DFT results

1. HfTaCN (P4/mmm): PET-OMAD-S (machine-learned potential) entropy at 298.15 K 89.48 J/(mol K)
2. CaBGeH (P3m1): DFT-PBEsol entropy at 298.15 K 71.36 J/(mol K)
3. InGaN2 (R3m): PET-OMAD-S (machine-learned potential) entropy at 298.15 K 80.08 J/(mol K)
4. hcp Re (P63/mmc), at 2 GPa: PET-OMAD-S (machine-learned potential) entropy at 298.15 K 37.41 J/(mol K); vs measured: Re (P63/mmc) at ambient pressure: standard entropy = 37.2 J/(mol K) (298 K)